First-principles data

| Compound | Symmetry | Case | Theory | Remark | Result |
|---|---|---|---|---|---|
| Mg$_{4}$Pd$_{3}$Sn$_{8}$ | P-4m2, #115 | - | r²SCAN | - | number of electrons in occupied 4d states per Pd atom 9.5; Pd 4d-band center vs. E$_{F}$ (occupied states) -3.54 eV; number of electrons in occupied 5s states per Sn atom 1.6; Sn 5s-band center vs. E$_{F}$ (occupied states) -7.04 eV; number of electrons in occupied 5p states per Sn atom 2.8; Sn 5p-band center vs. E$_{F}$ (occupied states) -2.91 eV |
| perovskite yttrium orthoscandate | - | - | r²SCAN | - | compressive thermal stress along a per unit temperature rise in a fixed cell at 300 K 4.3 MPa/K; thermal pressure coefficient along the b axis at 300 K 2.8 MPa/K; temperature derivative of thermal pressure in the c direction at 300 K 4.9 MPa/K |
| Li$_{2}$PuSn$_{3}$Se$_{6}$ | C2/m, #12 | - | r2SCAN+rVV10 | - | convex hull distance ΔE$_{hull}$ 59 meV/atom; cohesive energy 3.75 eV per atom; mass density 6.06 g/cc; formation energy with SOC -0.951 eV per atom |
| melt-quenched amorphous B$_{0.45}$Si$_{0.32}$Zr$_{0.23}$O$_{1.29}$N$_{0.32}$ | - | - | r2SCAN+rVV10 | a learned potential made the glass | ρ 3.080 g/cc; Young's modulus (Y) 75.564 GPa; mean number of nearest neighbours around a cation 3.952; average bond length 1.720 angstrom; formation energy -2.525 eV per atom |
| MgAg$_{4}$Al$_{3}$ | C2/m, #12 | - | r²SCAN | - | NN Ag–Al separation 2.67 angstrom; NN Mg–Ag separation 2.75 angstrom |
| K$_{2}$NpHfS$_{4}$ | P2/m, #10 | - | r²SCAN | - | DOS(E$_{F}$) (with SOC) 0.38 per eV per atom |
| ZnMnCr$_{4}$S$_{8}$ | F-43m, #216 | - | r2SCAN + SOC | - | Mn orbital moment for magnetization along the a axis 0.003 μB; Cr orbital moment for magnetization along the a axis -0.019 μB |
| Pm-3m TiRe(100) on I41md TaP(001) | - | - | r2SCAN+rVV10 | - | minimum distance across the interface d$_{min}$ 2.48 angstrom; junction contact potential 0.220 eV |
| CaCeBi | I4/mmm, #139 | - | r2SCAN+rVV10 | - | absolute local spin moment on Ce including SOC 1.35 μB; total spin mag. moment incl. SO coupling 1.73 μB per formula unit |
| Ba$_{3}$Sb$_{2}$O | Pbam, #55 | (0 1 0)-oriented surface, Ba-terminated, with O beneath | r2SCAN+rVV10 | - | unoccupied surface-state depth (E$_{c}$ − E$_{ss}$) 0.11 eV; mean of the two principal surface stresses (tension positive) 0.4 N/m |
| BaMgPt$_{2}$In | I-4m2, #119 | - | r²SCAN | - | width of the photon-energy range with hyperbolic dispersion 0.00 eV; mean interband ε″ (800–2500 nm) 30 |
| YPdBi (yttrium palladium bismuthide) | P6$_{3}$mc, #186 | - | r²SCAN | - | ρλ product along the least favorable axis 297 ×10⁻¹⁶ Ω m² |
| modified pyrochlore RbFe$_{2}$F$_{6}$ | - | - | r2SCAN+U | - | Rb-site V$_{zz}$ 2.03 ×10²¹ V/m²; (V$_{xx}$ − V$_{yy}$)/V$_{zz}$ at the Rb site 0.48; Rb NQCC (absolute value) 6.54 MHz; Rb NQR frequency ν$_{NQR}$ (highest line) 3.40 MHz |
| Ag2ScAlS2Te2 | C2, #5 | - | HSE06 | - | calculated E$_{g}$ (direct) 2.319 eV |
| Rh$_{3}$Sn$_{2}$Si | P-62m, #189 | - | r²SCAN | - | K$_{0}$ 156 GPa |
| SmBr$_{3}$ (samarium tribromide) | Cmcm, #63 | - | r2SCAN+rVV10 | - | mean atoms-in-molecules (AIM) charge on Sm 2.02 e; mean atoms-in-molecules (AIM) charge on Br -0.67 e |